Within r2SCAN, zircon lutetium orthovanadate is found to have an electron polaron level below the CBM of 1.09 eV, a self-trapping energy of the electron polaron of 0.24 eV and an energy level below the CBM of an electron self-trapped on V of 1.09 eV.
Ra3Sc4O9 (R-3m) was studied in r2SCAN, where its electron polaron level below the CBM equals 0.91 eV, its self-trapping energy of the electron polaron equals 0.15 eV and its energy level below the CBM of an electron self-trapped on Sc equals 0.91 eV.
Within r2SCAN, LuAP (LuAP) is found to have an electron polaron level below the CBM of 1.82 eV, a self-trapping energy of the electron polaron of 0.49 eV and an energy level below the CBM of an electron self-trapped on Lu of 1.82 eV.
Within r2SCAN, titanium orthosilicate (F4̄3m, No. 216) is found to have an electron polaron level below the CBM of 1.84 eV, a self-trapping energy of the electron polaron of 0.82 eV and a small electron polaron binding energy on a metal or metalloid site of 0.82 eV.
alumotantite (aluminium tantalate) was studied in r2SCAN, where its electron polaron level below the CBM equals 0.91 eV and its self-trapping energy of the electron polaron equals 0.25 eV.